| compound | space group | case | theory | remark | result |
|---|---|---|---|---|---|
| La4NS3 | I4/mmm | - | DFT (r2SCAN) | - | σ_abs/V for a small spherical nanoparticle in water at λ = 400–700 nm 20 μm²/μm³; σ_abs/V for a small spherical nanoparticle in water at λ = 700–1350 nm 32 μm²/μm³ |
| MgV5O12 | P1 | temp. 300 K | r2SCAN+U | - | κph 2.2 W m⁻¹ K⁻¹; lattice thermal conductivity κl in the absence of isotopic disorder 2.2 W m⁻¹ K⁻¹; κph with boundary scattering for 100 nm grains 1.9 W m⁻¹ K⁻¹; thermal diffusivity α (lattice only) 0.95 mm²/s; CV per unit volume 2.27 MJ/(m³ K); mode-heat-capacity-weighted average anharmonic linewidth as a percentage of frequency 3.6 |
| CaGe(BO3)2 | R-3 | electrons | r2SCAN + spin-orbit coupling | - | Seebeck coefficient S at T = 600 K and doping concentration 1e+18 cm⁻³ -660 uV/K; Seebeck coefficient S at T = 600 K and doping concentration 1e+19 cm⁻³ -462 uV/K; Seebeck coefficient S at T = 600 K and doping concentration 1e+20 cm⁻³ -268 uV/K; Seebeck coefficient S at T = 600 K and doping concentration 1e+21 cm⁻³ -91 uV/K |
| I-42d SiO2 (100)/Pm-3m SrZrO3 (110) | - | - | r2SCAN+rVV10 with HSE06 band edges | - | VBO (film relative to the substrate) -1.58 eV; CBO (film relative to the substrate) 1.40 eV |
| CuBC4N4 | P-43m | Mo substituting for Cu, 1-in-4 replacement | DFT-LDA | - | net spin magnetization integrated over the cell 1 μB; highest spin magnetic moment among all atomic sites 0.358 μB |
| Pd5Sn7 | I4mm | uniaxial strain ε = -3% along [100] | PET-OMat-S (machine-learned potential) | - | average volume per atom 21.5 A^3/atom |
| Cu2FeGa | P4/mmm | - | DFT (r2SCAN) | - | G-modulus 65.0 GPa; elastic modulus (E) 170 GPa; Poisson's coefficient ν 0.31; crystallographic density Dx 8.61 g cm⁻³; bulk modulus 145 GPa; universal elastic anisotropy (AU) 0.59 |
| MgAu5 | P-62m | - | DFT (r2SCAN) | - | ħω_p 7.58 eV; rms Fermi velocity ⟨v_F²⟩^(1/2) 12.0 ×10⁵ m/s; ρλ 10.6 ×10⁻¹⁶ Ω m²; minimum plasma frequency 7.23 eV; largest principal value of ωp 8.24 eV; best-axis ρλ 9.23 ×10⁻¹⁶ Ω m² |
| K3Ce3HfSe8 | R-3m | - | r2SCAN+rVV10 | - | site-resolved magnetic moment (Ce) 1.01 μB |
| LiCuGa2Se2S2 | C2 | under biaxial strain of -1.2% in the (010) plane | DFT (PBEsol) | without LO-TO splitting | ω_max(Γ) 425 cm⁻¹ |
| 4H SiC (11-20) on a P6_3mc AlN (11-20) substrate | - | - | r2SCAN+rVV10 | - | work of separation W_sep 4.67 J m⁻²; minimum interfacial distance 1.82 Å; interface dipole 1.71 eV |
| ThBi2 | P4/nmm | - | r2SCAN+rVV10 | - | DOS at EF 0.35 per eV per atom |
| Sm3Au3Bi4 | I-43d | temp. 600 K | r2SCAN+rVV10 | - | median heat-carrier speed 1.6 km s⁻¹ |
| ZrTa4Ir5 | P4/mmm | - | DFT (r2SCAN) | - | DOS at EF 0.77 per eV per atom |
| Fm-3m Pt(100) on P4/nmm ZrSiSe(001) | - | - | r2SCAN+rVV10 | - | work of separation W_sep 1.93 J m⁻²; minimum interfacial distance 2.33 Å; Φ(film) − Φ(substrate) 0.855 eV |
| IrP2 | P21/c | N on P's site, site 4e at 0.17 0.12 0.81, in the growth that favours it most | r2SCAN with HSE06 band edges | - | defect formation energy of the 0 charge state for EF at the valence band edge 2.48 eV; defect formation energy of the -1 charge state for EF at the valence band edge 3.77 eV; defect formation energy of the -2 charge state for EF at the valence band edge 5.14 eV |